Calculations on the Pd-Ni-Au-In compound PdNiAuIn in Pmmm with rev-vdW-DF2 (remark: doubtful) yield a mean magnitude of the group velocity on the Fermi surface of 4.215 10⁵ m/s.